TaNb<sub>2</sub>W<sub>3</sub>Mo<sub>6</sub> (Immm)
functional: r2SCAN
color coordinate L*: 78
a* value: 3
CIELAB b*: -2
C*: 4

CaFe0.25Mg0.75Si2O6 (C2/c), random alloy
functional: r²SCAN+U
average magnitude of the local Fe spin moment (atomic spheres): 3.46 μ_B

UCd (P4/mmm)
functional: PET-OMat-S (machine-learned potential)
incompressibility: 69 GPa

RbGeB<sub>3</sub>O<sub>7</sub> (Pna2<sub>1</sub>)
functional: r2SCAN
G: 22.9 GPa
tensile modulus: 56.1 GPa
Poisson's coefficient ν: 0.22
crystallographic density D<sub>x</sub>: 3.23 g/cm³
bulk modulus: 30.7 GPa
universal elastic anisotropy index: 1.9

PbO<sub>2</sub> (C2/m), at 300 K
functional: r2SCAN
heat-carrier mean free path (median): 43 nm
median group velocity of heat-carrying phonons: 2.1 km/s
median lifetime of heat-carrying phonons: 18 ps

a-Ge<sub>17</sub>As<sub>13</sub>Se<sub>43</sub>Te<sub>27</sub>
functional: r²SCAN+rVV10
remark: a learned potential made the glass
dens.: 4.694 g/cm³
tensile modulus: 15.101 GPa
mean coordination: 2.490
average bond distance: 2.491 Å
ΔE<sub>form</sub>: -0.064 eV/atom

SrAg<sub>2</sub>In (P6<sub>3</sub>/mmc)
functional: r2SCAN
plasma frequency ω<sub>p</sub>: 5.54 eV
root-mean-square Fermi velocity: 8.56 ×10⁵ m/s
ρ·λ: 14.7 ×10⁻¹⁶ Ω m²
minimum unscreened plasma frequency: 3.86 eV
largest principal value of ω<sub>p</sub>: 6.21 eV
best-axis ρλ: 12.5 ×10⁻¹⁶ Ω m²

K<sub>2</sub>Cl<sub>3</sub>F<sub>6</sub> (P-1)
functional: r2SCAN
closest Cl–F contact distance: 1.81 Å
closest K–F contact distance: 2.67 Å

Bi2MoO4(TeO3)2 (C2/c)
functional: r²SCAN+rVV10
exfoliation energy: 51.5 meV/Å^2
exfoliation energy per atom: 117 meV per atom
monolayer ionization energy: 6.14 eV
1L electron affinity: 3.11 eV

KCu<sub>2</sub>PSe<sub>4</sub> (I222)
functional: r2SCAN
directionally averaged hole effective mass (harmonic mean): 0.570 m₀

P31c Ge<sub>3</sub>N<sub>4</sub>(10-10) grown on Fm-3m PbF<sub>2</sub>(110)
functional: r²SCAN+rVV10 with HSE06 band edges
valence band offset of the film with respect to the substrate: 0.934 eV
conduction band offset of the film with respect to the substrate: -0.671 eV

AlICl<sub>6</sub> (P2<sub>1</sub>), Be<sub>Al</sub>
functional: r²SCAN+rVV10 with HSE06 band edges
remark: further charges may be stable
unpaired-spin count for q = 0: 1
unpaired-spin count for q = -1: 0.00

OsSb<sub>2</sub> (Pnnm), on the r2SCAN structure
functional: CAM-B3LYP
calculated minimum direct energy gap: 3.88 eV

AgCu5 (P4/mmm)
functional: HISS
calculated band gap: 0.0 eV

NbVC (P4/nmm)
functional: PBEsol
incompressibility: 255 GPa

CeGdO<sub>2</sub>Te (I4mm)
functional: r2SCAN
mean atomic volume: 21 Å³ per atom